Calculated properties

crystal & symmetry & system & theory & remark & result \\
\hline
Ba2 Ge1 S2 Te2 & P2$_{1}$/m & hole-type charge carriers & r2SCAN+SOC & The undoped crystal's own electrons and holes change the coefficient by 10 μV/K or more up to 10¹⁸ per cm³ at 900 K, and the second set's often at heavier doping and lower temperature too. Those values hang on the gap, and on giving electrons and holes the same relaxation time. r2SCAN usually makes a gap too narrow. HSE06 gives these bands a gap of 1.49 eV & (S²σ/τ)_max at room temperature 3.4 ×10¹⁰ W/(m K² s); (S²σ/τ)_max at T = 600 K 8.9 ×10¹⁰ W/(m K² s); (S²σ/τ)_max at T = 900 K 14 ×10¹⁰ W/(m K² s) \\
Ni1 Si1 Y1 & Pnma & at 300 K & DFT (r2SCAN) & - & median mean free path of heat carriers 37 nm; median group speed of heat-conducting phonon modes 3.3 km/s; median phonon scattering time for heat-carrying modes 9.0 ps \\
O8 Ru3 Ti1 & Immm & - & DFT (r2SCAN) & - & mean Ti Bader volume 6.9 Å3; mean Ru Bader volume 10.5 Å3; mean O Bader volume 11.0 Å3 \\
B2 CoGa & Pm-3m & -1.5% biaxial strain in the (111) plane & AM05 & - & DOS within ~0.2 eV of E$_{F}$ 0.678 states/eV per atom; avg. Fermi velocity v$_{F}$ 2.721 10⁵ m/s; strain-induced change in total energy 6.668 meV per atom; average in-plane normal stress (+ tensile, − compressive) -6.415 GPa \\
Ba2PdBi2 & C2/m & - & r2SCAN+rVV10 & - & maximum ρλ over the transport axes 65.2 ×10⁻¹⁶ Ω m² \\
Ga1 Ni1 Rh1 Zn1 & Pmmm & - & DFT (r2SCAN) & - & Ni 3d orbital occupancy per atom 9.0; E$_{F}$-referenced center of mass of the occupied Ni 3d partial DOS -1.81 eV; Rh 4d orbital occupancy per atom 8.6; E$_{F}$-referenced center of mass of the occupied Rh 4d partial DOS -2.89 eV; Zn 3d orbital occupancy per atom 10; E$_{F}$-referenced center of mass of the occupied Zn 3d partial DOS -7.50 eV \\
Ca2 La1 Li1 Se4 & P2/m & - & hybrid DFT (HSE06) & - & calculated energy gap 2.11 eV \\
Bi1 Cs1 Mo2 O8 & P$\bar{3}$ & - & DFT (r2SCAN) & - & maximum phonon wavenumber 968 cm-1; highest LO phonon frequency at Γ 967 cm-1; average phonon frequency ⟨ω⟩ 319 cm-1; Debye temperature from the mean phonon frequency 612 K; largest phonon DOS gap 356 cm-1; zero-point vibrational energy (ZPVE) 59.3 meV per atom \\
Eu1 S2 Tl1 & R$\bar{3}$m & 151Eu Mössbauer spectrum & r2SCAN+rVV10 & - & δ(Eu) relative to EuF$_{3}$ -3.1 mm/s \\
Al2 Co2 Ir1 Mn2 Pt1 & P$\bar{4}$m2 & - & SevenNet-0 (machine-learned potential) & - & formation energy -0.55 eV atom⁻¹ \\
B5 Bi3 O12 & Pnma & - & r2SCAN and r2SCAN+rVV10 & - & static ε$_{r}$ 13.7 \\
CaTi2O4-type MgAl$_{2}$O$_{4}$ & - & - & DFT (r2SCAN) & - & EFG tensor eigenvalue V$_{zz}$ for Mg 2.14 ×10²¹ V/m²; EFG asymmetry parameter η at the Mg site 0.25; size of the Mg NMR quadrupolar coupling C$_{Q}$ 10.3 MHz; highest nuclear quadrupole resonance frequency of magnesium 3.05 MHz; EFG tensor eigenvalue V$_{zz}$ for Al -1.89 ×10²¹ V/m²; EFG asymmetry parameter η at the Al site 0.35 \\
Ag1 F8 K1 Y2 & Pmmm & - & DFT (r2SCAN) & - & mean K Bader volume 17.4 Å3; mean Ag Bader volume 20.0 Å3; mean Y Bader volume 12.0 Å3; mean F Bader volume 14.0 Å3 \\
As2 Ba1 Ca1 Sr1 & Cmc2$_{1}$ & - & PET-OMAD-S+D3(BJ) (machine-learned potential) & doubtful: it relaxed to a cell whose proportions differ from the given one's by over 8% & lowest Γ-point phonon frequency excluding acoustic modes (imaginary reported as negative) 42.09 cm-1; κ$_{l}$,avg (300 K) 0.867 W/mK; direction-averaged lattice contribution to the thermal conductivity at room temperature with every element isotopically pure 0.871 W/mK \\
I41/a SrWO4(001) on Pca21 Bi2MoO6(100) & - & - & r2SCAN+rVV10 & - & work of separation W$_{sep}$ 1.20 J/m²; minimum distance across the interface d$_{min}$ 2.43 Å; interfacial dipole shift -0.524 eV \\
V3CuAg & Cmcm & - & rev-vdW-DF2 & doubtful: it includes the strain energy of another functional's geometry & energy of mixing ΔE$_{mix}$ (reference states: V$_{3}$Ag$_{2}$ and V$_{3}$Cu$_{2}$, both in space group I4/mmm) 46.24 meV per atom \\